First-principles data

In2AsP (space group P-4m2), interstitial H by r2SCAN+rVV10 with HSE06 band edges → E(+/0) - E_VBM 0.88 eV, E_CBM - E(+/0) 0.01 eV